DFT results

With r2SCANh, we obtain for BaZr$_{5}$O$_{11}$ in P2$_{1}$/c a unit cell volume of 998.2 Å³, a number of formula units Z of 4 and a volume per atom of 14.68 Å³.
With GGA-PBEsol, we obtain for ScPd2Cd in Fm-3m a unit cell volume (Z = 4) of 270.0 Å³ and a volume per atom of 16.88 Å³.
Calculations on tellurium tetrafluoride in I4$_{1}$/amd with r2SCAN+rVV10 yield a unit cell volume (20 atoms) of 262.0 Å³ and a volume per atom of 13.10 Å³.
Calculations on 2H-tungsten diselenide in P6$_{3}$/mmc with GFN1-xTB (tight binding) yield a unit cell volume of 113.1 Å³ and a number of atoms in the cell of 6.